Computed values

## B2 NiAl [Pm-3m]
DFT-HSE06 results
unit-cell volume (Z = 1): 23.56 Å³

## intermetallic Li3BaCd [Fmm2, orthorhombic]
DFT-r2SCAN results
unit-cell volume (60 atoms): 1697 Å³

## ZrSn2O6 (zirconium tin oxide) [P42/mnm, tetragonal]
DFT-r2SCAN results
unit-cell volume (Z = 2): 222.8 Å³

## KRbZnSnTe4 [I222]
mBEEF results
unit-cell volume: 587.2 Å³
number of formula units Z: 2

## Sc2SeTe2 [R-3m]
rVV10 results
unit-cell volume (hexagonal axes): 420.6 Å³
number of atoms in the cell: 15

## CuO (copper oxide) [R3m, rhombohedral]
PBEsol+D3(BJ) results
unit-cell volume (hexagonal axes): 193.8 Å³
number of formula units Z: 9

## NpPd2Ge2 (neptunium palladium germanide) [P4/nmm, tetragonal]
DFT-PBEsol results
unit-cell volume (Z = 2): 179.7 Å³
volume per atom: 17.97 Å³

## ZnSnO2 (zinc tin oxide) [I4mm, tetragonal]
SevenNet-0+D3(BJ) (machine-learned potential) results
unit-cell volume (Z = 2): 128.3 Å³
volume per atom: 16.03 Å³